First-principles data

| Crystal | Symmetry | Case | Functional | Result |
|---|---|---|---|---|
| Pb3Lu | Pm-3m | - | r2SCAN meta-GGA | Lu 5d orbital occupancy per atom 2.0; normalized first moment of the occupied Lu 5d projected density of states about E_F -2.80 eV; Lu 4f orbital occupancy per atom 14; normalized first moment of the occupied Lu 4f projected density of states about E_F -6.29 eV; Pb 6s orbital occupancy per atom 1.7; normalized first moment of the occupied Pb 6s projected density of states about E_F -8.49 eV |
| GaRuMg | - | slab cut parallel to the (100) plane, about 10 Å thick (on the ordered crystal's own axes), with Al for the outermost Ga | HISS | calculated bandgap energy 0.00 eV |